Computed values

Crystal  Space group  Functional  Result
ZrBi₂O₅  P1  r2SCAN+rVV10  unit cell volume (32 atoms) 493.1 Å³
Ga₂RuNiZr₈  P422  MACE-MPA-0 (machine-learned potential)  volume of the conventional unit cell 239.4 Å³; number of formula units Z 1
Al₂KLiS₄  I4̄  GGA-PBEsol  volume of the unit cell 354.2 Å³; number of formula units Z 2
CeLaBr₆  P6̄  MACE-MPA-0 (machine-learned potential)  unit cell volume (Z = 1) 254.3 Å³